DFT results

Ag2TeO4 (C2/m) by r²SCAN -> electric field gradient Vzz at Ag -8.45 ×10²¹ V/m², asymmetry parameter η of the Ag EFG tensor 0.87, electric field gradient Vzz at Te -27.9 ×10²¹ V/m², asymmetry parameter η of the Te EFG tensor 0.37
Li2PdP4O12 (P-1) by r²SCAN -> electric field gradient Vzz at Li 0.08 ×10²¹ V/m², asymmetry parameter η of the Li EFG tensor 0.41, absolute value of eQV_zz/h at the lithium nucleus 0.077 MHz, highest Li NQR frequency 0.040 MHz
Sr2BiCuO6 (C2/m) by r²SCAN -> electric field gradient Vzz at Sr -7.81 ×10²¹ V/m², asymmetry parameter η of the Sr EFG tensor 0.58, absolute value of eQV_zz/h at the strontium nucleus 57.6 MHz, highest Sr NQR frequency 9.33 MHz, electric field gradient Vzz at Bi -36.6 ×10²¹ V/m², asymmetry parameter η of the Bi EFG tensor 0.13
Y3Mg3Pd2Zn intermetallic (P-62m) by r²SCAN -> electric field gradient Vzz at Y 3.98 ×10²¹ V/m², asymmetry parameter η of the Y EFG tensor 0.67, electric field gradient Vzz at Mg 0.37 ×10²¹ V/m², asymmetry parameter η of the Mg EFG tensor 0.11, absolute value of eQV_zz/h at the magnesium nucleus 1.77 MHz, highest Mg NQR frequency 0.530 MHz
hafnium cobalt boride (Hf3CoB7) (Cmcm) by r²SCAN -> electric field gradient Vzz at Co 4.47 ×10²¹ V/m², asymmetry parameter η of the Co EFG tensor 0.67, absolute value of eQV_zz/h at the cobalt nucleus 45.4 MHz, highest Co NQR frequency 9.27 MHz
zinc nickel cobalt fluoride (ZnNiCoF6) (P-31c) by r²SCAN+U -> electric field gradient Vzz at F -8.78 ×10²¹ V/m², asymmetry parameter η of the F EFG tensor 0.76
Ca3Fe3SbSi2O14 (P321) by r²SCAN+U -> electric field gradient Vzz at Ca -1.97 ×10²¹ V/m², asymmetry parameter η of the Ca EFG tensor 0.84, absolute value of eQV_zz/h at the calcium nucleus 1.94 MHz, highest Ca NQR frequency 0.385 MHz, electric field gradient Vzz at Fe -5.76 ×10²¹ V/m², asymmetry parameter η of the Fe EFG tensor 0.40
Ca2Ir4GeAs3 (P-4m2) by r²SCAN -> electric field gradient Vzz at Ca 0.80 ×10²¹ V/m², asymmetry parameter η of the Ca EFG tensor 0.66, absolute value of eQV_zz/h at the calcium nucleus 0.794 MHz, highest Ca NQR frequency 0.162 MHz, electric field gradient Vzz at Ge -7.80 ×10²¹ V/m², asymmetry parameter η of the Ge EFG tensor 0.00
cadmium arsenide (CdAs2) (P41212) by r²SCAN+rVV10 -> electric field gradient Vzz at Cd -4.27 ×10²¹ V/m², asymmetry parameter η of the Cd EFG tensor 0.50
Ta3Mn2Ru intermetallic (P4/mmm) by r²SCAN -> electric field gradient Vzz at Mn 0.15 ×10²¹ V/m², asymmetry parameter η of the Mn EFG tensor 0.00, absolute value of eQV_zz/h at the manganese nucleus 1.22 MHz, highest Mn NQR frequency 0.367 MHz, electric field gradient Vzz at Ru 0.31 ×10²¹ V/m², asymmetry parameter η of the Ru EFG tensor 0.00
Hf3Ni2Ir intermetallic (Cmmm) by r²SCAN -> electric field gradient Vzz at Ni -0.26 ×10²¹ V/m², asymmetry parameter η of the Ni EFG tensor 0.44, absolute value of eQV_zz/h at the nickel nucleus 1.03 MHz, highest Ni NQR frequency 0.532 MHz
TiP-type HfAs by r²SCAN -> electric field gradient Vzz at Hf -8.20 ×10²¹ V/m², asymmetry parameter η of the Hf EFG tensor 0.00, absolute value of eQV_zz/h at the hafnium nucleus 668 MHz, highest Hf NQR frequency 143 MHz
calcium rhodium germanide (Ca2RhGe2) (P4/mbm) by r²SCAN -> electric field gradient Vzz at Ca -1.64 ×10²¹ V/m², asymmetry parameter η of the Ca EFG tensor 0.42, absolute value of eQV_zz/h at the calcium nucleus 1.62 MHz, highest Ca NQR frequency 0.341 MHz, electric field gradient Vzz at Rh 8.06 ×10²¹ V/m², asymmetry parameter η of the Rh EFG tensor 0.00
yttrium manganese indium telluride (YMnInTe3) (Cmcm) by r²SCAN+rVV10 -> electric field gradient Vzz at Y 2.39 ×10²¹ V/m², asymmetry parameter η of the Y EFG tensor 0.14, electric field gradient Vzz at Mn -1.85 ×10²¹ V/m², asymmetry parameter η of the Mn EFG tensor 0.35, absolute value of eQV_zz/h at the manganese nucleus 14.8 MHz, highest Mn NQR frequency 4.33 MHz
ZrNiSb (P-6m2) by r²SCAN -> electric field gradient Vzz at Zr -0.99 ×10²¹ V/m², asymmetry parameter η of the Zr EFG tensor 0.00, absolute value of eQV_zz/h at the zirconium nucleus 4.19 MHz, highest Zr NQR frequency 1.26 MHz, electric field gradient Vzz at Ni -3.04 ×10²¹ V/m², asymmetry parameter η of the Ni EFG tensor 0.00
Ba(OH)At (Pnma) by r²SCAN+rVV10 -> electric field gradient Vzz at Ba 12.2 ×10²¹ V/m², asymmetry parameter η of the Ba EFG tensor 0.67, absolute value of eQV_zz/h at the barium nucleus 69.7 MHz, highest Ba NQR frequency 37.4 MHz, electric field gradient Vzz at O 13.3 ×10²¹ V/m², asymmetry parameter η of the O EFG tensor 0.02